Task: estimate the optPBE-vdW result for Fe3Ni4Pd in No. 65 (remark: another spin order may be lower).
Answer: total magnetic moment 10.86 μB/formula unit

Q: What does PBEsol+SOC give for Fe2Pt2Ga in No. 12 (remark: another spin order may be lower)?
A: The net magnetic moment is 5.56 μB per formula unit.

Q: What does HSEsol give for β-Ag2HgI4?
A: The net magnetic moment is 0.00 μB/formula unit.

Task: estimate the r2SCAN result for V5Al in No. 65.
Answer: net magnetic moment 0.00 μB per formula unit

Q: What does r2SCAN give for Na2EuP4O12 in No. 125?
A: The magnetic moment is 7.00 μB per formula unit.

Task: estimate the r2SCAN+rVV10 result for Mg2PdIn in No. 123.
Answer: magnetic moment 0.00 μB per formula unit

Task: estimate the r2SCAN result for FeCo7 in No. 123.
Answer: total spin moment 15.46 μB/formula unit

Task: estimate the r2SCAN+rVV10 result for PbZn5S6 in No. 12.
Answer: net magnetic moment 0.00 μB per formula unit